[DFT (LDA)] Sr2MgPb3 [Cm]: conventional cell volume (Z = 2) = 366.4 Å³, volume per atom = 30.53 Å³
[r2SCAN+rVV10] Ca2ZrCl8 [P2_1/c]: conventional cell volume = 558.4 Å³, number of formula units Z = 2, volume per atom = 25.38 Å³
[DFT (LDA)] CoSc3N [Pm-3m]: conventional cell volume (Z = 1) = 75.97 Å³
[DFT-r2SCAN] Sc3NbCo4 [P4/mmm]: conventional cell volume (Z = 1) = 122.9 Å³
[SevenNet-l3i5 (machine-learned potential)] D022 TaPd3: conventional cell volume = 125.2 Å³, number of atoms in the cell = 8
[mBEEF] CaLa2ZrO6 [R3]: conventional cell volume (hexagonal axes, 30 atoms) = 456.5 Å³, volume per atom = 15.22 Å³
[DFT-r2SCAN] α-ZnMoO4: conventional cell volume = 517.3 Å³, number of atoms in the cell = 36
[r2SCAN+rVV10] NaBa2NH2 [R-3m]: conventional cell volume (hexagonal axes) = 364.7 Å³, number of formula units Z = 3, volume per atom = 20.26 Å³